First-principles data

Formula; Space group; Method; Computed Eg^dir [eV]
NiGa2Se4; P-3m1; HSE; 1.70